We ran DFT-r2SCAN on NaRaScSi2O7 (P21/m) and found that its formation energy relative to the convex hull is 1 meV atom⁻¹, its cohesive energy (E_coh) is 6.15 eV atom⁻¹, its ρ is 4.66 g/cm3 and its formation energy with SOC is -3.167 eV atom⁻¹.
We ran DFT-r2SCAN on PbHfGe2O7 (C2) and found that its formation energy relative to the convex hull is 32 meV atom⁻¹, its cohesive energy (E_coh) is 5.61 eV atom⁻¹, its ρ is 6.99 g/cm3 and its formation energy with SOC is -2.226 eV atom⁻¹.
We ran r²SCAN+rVV10 on BiSbTe3 (R3m) and found that its formation energy relative to the convex hull is 2 meV atom⁻¹, its cohesive energy (E_coh) is 2.77 eV atom⁻¹, its ρ is 6.98 g/cm3 and its formation energy with SOC is -0.157 eV atom⁻¹.
We ran r²SCAN+rVV10 on SrCa2SnS4 (P2/m) and found that its formation energy relative to the convex hull is 55 meV atom⁻¹, its cohesive energy (E_coh) is 4.71 eV atom⁻¹, its ρ is 3.52 g/cm3 and its formation energy with SOC is -1.940 eV atom⁻¹.